[r²SCAN] Ag4 Al1 La1 (F-43m): dNN(Ag–Ag) = 2.78 Å, nearest-neighbour Ag–Al distance = 3.27 Å, nearest-neighbour La–Ag distance = 3.28 Å
[r²SCAN] Al4 Mg1 Pd3 Y2 (P-4m2): average Bader charge of Y = 1.71 e, average Bader charge of Mg = 1.49 e, average Bader charge of Pd = -2.75 e, average Bader charge of Al = 0.83 e
[BEEF-vdW] Cu1 P1 S3 (C2/m), ordered C2/m structure with 43% unlike-atom pairs (remark: doubtful: it includes the strain energy of another functional's geometry): formation energy = -0.01 eV/atom
[r²SCAN] Ge3 Pt6 Sr2 (P-62m): average Bader charge of Sr = 1.41 e, average Bader charge of Pt = -0.67 e, average Bader charge of Ge = 0.39 e
[r2SCAN+rVV10] As1 O1 Sb1 Sr4 (I4mm), evaluated at temperature T = 300 K: frequency at which the normalised accumulated lattice thermal conductivity reaches 50% = 43 cm^-1, frequency at which the normalised accumulated lattice thermal conductivity reaches 90% = 195 cm^-1
[r2SCAN+U+rVV10] serpentine Co3Si2O5(OH)4 (P31m): volume per atom = 9.9 A^3/atom
[r2SCAN+SOC] Bi1 K1 Li6 O6 (R-3m), hole carriers: thermopower S with 1e+18 carriers/cm³ at 600 K = 808 uV/K, thermopower S with 1e+19 carriers/cm³ at 600 K = 610 uV/K, thermopower S with 1e+20 carriers/cm³ at 600 K = 412 uV/K, thermopower S with 1e+21 carriers/cm³ at 600 K = 215 uV/K
[r²SCAN] In1 Rh3 Sn2 Y3 (Amm2): nearest-neighbour Rh–Sn distance = 2.72 Å, nearest-neighbour Rh–In distance = 2.78 Å, nearest-neighbour Y–Rh distance = 2.94 Å
[r2SCAN with HSE06 band edges] corundum-type Mg4Ta2O9 (P-3c1), Li on Mg's site, site 4d at 1/3 2/3 0.31: (0/-1) charge transition level above the VBM = 1.44 eV, (0/-1) charge transition level below the CBM = 4.51 eV
[r²SCAN] In1 N5 Ti3 (P-1): formation energy = -1.26 eV/atom
[r2SCAN+rVV10] Im-3m Nb(100) deposited on C2/c BiVO4(010): minimum distance across the interface d_min = 2.01 Å, interface dipole barrier = -1.66 eV
[SCAN+rVV10] Al8 Ca1 Mg3 (P3m1), Va(Al)^{0} (site 3 of 4), relative to the pure elements, supercell of 36 atoms (remark: doubtful: it includes the strain energy of another functional's geometry): E_form = 0.81 eV
[r2SCAN+rVV10 with HSE06 band edges] Cd1 Se2 Zn1 (P3m1), Li(Zn): (0/-1) charge transition level above the VBM = 0.11 eV, (0/-1) charge transition level below the CBM = 1.65 eV
[r2SCAN+U] F6 Tl4 W1 (P4/mnc): nearest-neighbour W–F distance = 2.08 Å, nearest-neighbour Tl–F distance = 2.83 Å
[r2SCAN+rVV10] radium dichloride (RaCl2) (Fm-3m): stiffness matrix element C11 = 51.3 GPa, stiffness matrix element C12 = 22.5 GPa, stiffness matrix element C44 = 10.6 GPa
[r²SCAN] Rb2LiVO4 (Cmc21) (remark: signs depend on the cell's orientation): electronic part of the linear electro-optic coefficient r51 = -1.29 pm/V, electronic part of the linear electro-optic coefficient r13 = -1.30 pm/V, electronic part of the linear electro-optic coefficient r33 = 0.68 pm/V, electronic part of the linear electro-optic coefficient r23 = 0.32 pm/V, electronic part of the linear electro-optic coefficient r42 = 0.31 pm/V
[r²SCAN] Al3 Mn1 Y2 (P63/mmc): plasma energy ħω_p = 3.06 eV, vF,rms = 3.40 ×10⁵ m/s, figure of merit ρ0λ = 19.8 ×10⁻¹⁶ Ω m², plasma frequency along the direction where it is lowest = 2.77 eV, maximum plasma energy ħω_p = 3.57 eV, ρλ product along the best axis = 15.8 ×10⁻¹⁶ Ω m²
[r2SCAN+rVV10] HfNbPtS6 (P3m1), -4.5% biaxial strain in the (0001) plane: DOS within ~0.2 eV of EF = 0.244 states/eV per atom
[r2SCAN+U] Fe1 Mo1 O7 V1 (P-1), (100)-oriented surface, O termination above O and Fe: shift of the outer O atoms toward the vacuum, relative to the slab midplane = -0.06 Å
[HSE] CaPb2(BO3)2 (C2/m): theoretical min. direct gap = 3.70 eV, theoretical energy gap including spin-orbit interaction = 3.08 eV, theoretical direct band gap with SOC = 3.42 eV
[r²SCAN] NaCuF4 (P21/c): hull distance = 38 meV atom⁻¹, E_coh = 3.53 eV/atom, crystal density = 3.69 g/cm3
[r2SCAN+U] Na1 O13 Ti8 (P1): volume per atom = 11.6 A^3/atom
[r2SCAN+rVV10] Bi(0001)/Sn-terminated Ti2SnC(0001): work of separation = 0.67 J m⁻², contact angle = 0 deg, equilibrium interface separation deq = 2.91 Å
[r²SCAN] Ge1 Mo1 Si1 (P4/nmm): volume per atom = 14.2 A^3/atom